Boltzmann equation in r2SCAN, with Hf's mass set to 89 predicts that scheelite-type HfGeO₄ (temperature: 300, grain: 20, mass of: Hf, mass: 89.0) has an orientationally averaged lattice thermal conductivity κ_lat with boundary scattering in 20 nm grains and the mass of one element changed (r²SCAN-BTE, T = 300 K) of 6.00 W m⁻¹ K⁻¹. r2SCAN with HSE06 band edges gives a Va_Ga center in Ga₇AlP₈ (F4̄3m, No. 216) (site 4a at 0 0 0, in the growth that favours it most) (remark: further charges may be stable) a ΔHf (EF = E_VBM + Eg/2) of 2.99 eV. Measurements on Rb2CO3 (P21/c) find a density of 3.468 g/cm³. r²SCAN gives Rb₂CO₃ (P2₁/c, No. 14) an energy above the convex hull of 0.0 meV per atom, an atomisation energy per atom of 4.82 eV/atom and a density ρ of 3.56 g/cm3. HSE06 gives a (100)-oriented surface of Mg₂InBi (Pmmn, No. 59) (10.6 Å film) (remark: doubtful: the cells may differ in a second way, such as a distortion that only some of them made, so their differences needn't come from the stated change) a density of states within about 0.2 eV of the Fermi energy of 0.366 states/eV per atom. HSE06 predicts that the Se 3d5/2 core level of AgHg₂AlSe₄ (I4̄2m, No. 121) has a binding energy below the valence band edge of 52.58 eV. r2SCAN+rVV10 gives CuTeSe (Pnma) an interlayer distance in the bulk crystal of 6.96 Å and a minimum interatomic separation between neighbouring layers of 3.32 Å. r2SCAN+rVV10 gives HfZrBiSb (P6̄m2, No. 187) a NN Hf–Sb separation of 2.83 Å, a NN Zr–Sb separation of 2.86 Å, a NN Hf–Bi separation of 3.00 Å and a NN Zr–Bi separation of 3.03 Å. r²SCAN gives La₃Mg₄Pt₄ (Immm, No. 71) a position of the reflectivity dip of 420 nm and a reflectance at the dip minimum of 41 %.